With r2SCAN, we obtain for Fe4GaNiPt2 (space group I4/mmm, tetragonal) a unit cell volume of 207.7 Å³ and a number of formula units Z of 2.
With r2SCAN, we obtain for AlCuPt (space group Imma, orthorhombic) a unit cell volume of 160.7 Å³ and a number of atoms in the cell of 12.
Calculations on AgAuSiTe4Zn (space group I-4, tetragonal) with rev-vdW-DF2 yield a unit cell volume (Z = 2) of 490.8 Å³ and a volume per atom of 30.68 Å³.
With PET-OMat-S (machine-learned potential), we obtain for AgAuIn2Sn6 (space group C2, monoclinic) a cell volume V (20 atoms) of 525.9 Å³.
Calculations on C13H11N3O7 (space group P2_1, monoclinic) with r2SCAN+rVV10 yield a unit cell volume (Z = 2) of 644.6 Å³.
Calculations on zinc-blende GaP (space group F-43m) with r2SCAN+D3(BJ) yield a cell volume V of 159.9 Å³ and a number of formula units Z of 4.
Calculations on CeS7Y4 (space group Cm, monoclinic) with r2SCAN yield a unit cell volume of 562.1 Å³ and a number of formula units Z of 2.
With r2SCAN, we obtain for S3SeSi2 (space group C2, monoclinic) a unit cell volume of 280.1 Å³ and a number of atoms in the cell of 12.